DFT results

Fe₄AsP (#74) by r²SCAN (remark: not the ground state) => net magnetic moment per formula unit 6.81 μB
KBa₂Nb₂MoO₉ (#164) by r²SCAN => net magnetic moment per formula unit 0.00 μB
Ca₂Pd₃Ge (#166) by r²SCAN => net magnetic moment per formula unit 0.00 μB
CoNi7Si8 (P-1) by r²SCAN => net magnetic moment per formula unit 0.00 μB
Au₂MnGeSe₄ (#121) by HSE06 (remark: another spin order may be lower) => net magnetic moment per formula unit 5.00 μB
Fe₂Zn₂OTe₃ (#21) by r²SCAN (remark: doubtful: it relaxed to a cell whose proportions differ from the given one's by over 8%) => net magnetic moment per formula unit 0.00 μB
yttrium orthoferrite (YFeO₃) (#167) by HSE06 (remark: other calculations of this phase find no net moment) => net magnetic moment per formula unit 5.0 μB
V2Co3Pt (C2) by r²SCAN (remark: doubtful; another spin order may be lower) => net magnetic moment per formula unit 3.16 μB
Na₂TiTeO₆ (#146) by r²SCAN => net magnetic moment per formula unit 0.00 μB
Cd₃InSbTe₃ (#160) by r2SCAN+rVV10 => net magnetic moment per formula unit 0.00 μB
SrCu₂B₂C (#139) by r²SCAN => net magnetic moment per formula unit 0.00 μB
CsAu₃ (#189) by rev-vdW-DF2 => net magnetic moment per formula unit 0.00 μB